When In3Cu5O4 (C2) is calculated with DFT (PBEsol), the volume of the conventional unit cell is 378.0 Å³ and the number of atoms in the cell is 24.

When CoRuAgCu (Pmm2) is calculated with DFT (r2SCAN), the volume of the conventional unit cell is 54.56 Å³, the number of atoms in the cell is 4 and the volume per atom is 13.64 Å³.

When ZnSn (I-4m2) is calculated with PET-MAD-S 1.6 (machine-learned potential), the volume of the conventional unit cell is 88.10 Å³ and the number of atoms in the cell is 4.

When RbFeAs3O9 (P-6c2) is calculated with PBE+U, the volume of the conventional unit cell is 467.0 Å³ and the number of atoms in the cell is 28.